r²SCAN run on HgMgTe2 (space group R3m) finished: cell volume V (hexagonal axes, 12 atoms) = 415.4 Å³
r²SCAN+rVV10 run on Nb2Fe3Zn (space group P6_3/mmc) finished: unit cell volume (Z = 2) = 163.4 Å³
r²SCAN run on Li5GdAg4 (space group C2/m) finished: conventional cell volume = 719.6 Å³, number of atoms in the cell = 40, volume per atom = 17.99 Å³
r²SCAN+rVV10 run on Cs2ThCl6 (space group P-3m1) finished: unit cell volume = 294.0 Å³, number of atoms in the cell = 9
r²SCAN+rVV10 run on W3O4Cl8 (space group P1) finished: volume of the conventional unit cell = 331.6 Å³, number of formula units Z = 1
GGA-PBEsol run on Be5Pd (space group F-43m) finished: unit cell volume (Z = 4) = 210.9 Å³
r²SCANh run on Cu2(PO4)F (space group Fddd) finished: conventional cell volume (Z = 8) = 711.0 Å³
GGA-PBEsol run on KHBrI (space group Pm) finished: cell volume (Z = 1) = 148.8 Å³